Computed values

Crystal; Symmetry; Theory; Shear modulus [GPa]; Young's modulus [GPa]; Poisson ratio; Density [g/cm³]; Hydrostatic bulk modulus [GPa]; Universal anisotropy index
MgTi4Ir5; P4/mmm; r2SCAN; 91.6; 239; 0.31; 13.1; 205; 0.31